Computed values

SrMnF5 in C2/c was studied in r2SCAN+U, where its electron density of states mass equals 10 m_e, its effective density of conduction states at 300 K equals 8e+20 per cm³, its distance to the next conduction band of its spin equals 1.95 eV, its hole mass equals 9.6 m_e, its hole density of states mass equals 9.0 m_e and its effective density of valence states at 300 K equals 6.8e+20 per cm³.
Within r2SCAN+rVV10, TaHTeSe in R3m is found to have an electron density of states mass of 1.7 m_e, an effective density of conduction states at 300 K of 5.4e+19 per cm³, a distance to the next conduction band of 0.94 eV, a hole mass of 0.75 m_e, a hole density of states mass of 2.3 m_e and an effective density of valence states at 300 K of 9e+19 per cm³.
Within r2SCAN+rVV10, NpHBr6 in C2/m is found to have an electron density of states mass of 13 m_e, an effective density of conduction states at 300 K of 1.1e+21 per cm³, a distance to the next conduction band of its spin of 0.00 eV, a hole mass of 2.2 m_e, a hole density of states mass of 3.0 m_e and an effective density of valence states at 300 K of 1.3e+20 per cm³.
Rb2PmPuO6 in Fm-3m was studied in r2SCAN, where its electron density of states mass equals 18 m_e, its effective density of conduction states at 300 K equals 1.9e+21 per cm³, its distance to the next conduction band of its spin equals 0.00 eV, its hole mass equals 4.6 m_e, its hole density of states mass equals 28 m_e and its effective density of valence states at 300 K equals 3.6e+21 per cm³.